## Ca3YIn4 (P4/mmm), (103) surface
r²SCAN results
surface energy: 0.8 J/m2

## Ca3Bi4 (Fdd2), (011) surface
r²SCAN results
surface energy: 0.5 J/m2

## Ca₂PN₃ (Cmce), (010) surface
r²SCAN results
surface energy: 0.9 J/m2

## Er₂RuIr (Fm3̄m), (211) surface
r²SCAN results
surface energy: 2.0 J/m2

## Fr₂SnI₄ (I4/mmm), (100) surface, d_slab = 9.2 Å
PET-MAD-S 1.6 (machine-learned potential) results
surface energy: 0.1 J/m2

## TiNbRu₂ (Cmmm), (111) surface
r²SCAN results
surface energy: 2.6 J/m2

## Ta₄PtZn₂ (P6₂22), (202̄3) surface
r²SCAN results
surface energy: 2.4 J/m2

## La₂MgVO₆ (R3̄), (0001) surface, a half-occupied layer of Mg termination above LaO₃
r²SCAN+U results
surface energy: 1.4 J/m2

## Cr₂Mn₃Ga (P3̄m1), (112̄0) surface
r²SCAN results
surface energy: 1.5 J/m2

## ordered Zr₀.₈Ti₀.₂C (I4/mmm), (110) surface, d_slab = 6.9 Å
PET-OMat-S (machine-learned potential) results
surface energy: 1.5 J/m2

## HgZnSnO₄ (P4₁22), (110) surface
r²SCAN results
surface energy: 0.8 J/m2

## Y₂Al₃Si₂ (C2/m), (100) surface, d_slab = 9.9 Å
HISS results
remark: doubtful: it includes the strain energy of another functional's geometry
surface energy: 1.4 J/m2

## ordered Mg₀.₅Zn₀.₅Ag (Fm3̄m), (100) surface, a half-occupied layer of Ag termination above MgZn
r²SCAN results
surface energy: 1.2 J/m2

## NbSn (P6₃/mmc), (101̄2) surface
r²SCAN results
remark: perhaps lowered by a distortion
surface energy: 0.1 J/m2

## RbCrCl3 (C2/c), (100) surface, 12.0 Å film
HSEsol results
remark: not the ground state; doubtful: it includes the strain energy of another functional's geometry
surface energy: 0.1 J/m2

## U2IrZn3 (P63/mmc), (0001) surface
r²SCAN results
surface energy: 1.6 J/m2